PBEsol+D3 gives Cd4ZnHgTe6 (Pm) a cell volume of 390.4 Å³ and a number of atoms in the cell of 12.
PBE gives hcp magnesium metal a unit cell volume (2 atoms) of 45.63 Å³.
PBE predicts that In<sub>4</sub>P<sub>2</sub>AsSb (P-4m2) has a volume of the unit cell (8 atoms) of 234.8 Å³.
r2SCAN+rVV10 gives In2VAsSe6 (P-1) a volume of the conventional unit cell of 956.0 Å³ and a number of atoms in the cell of 40.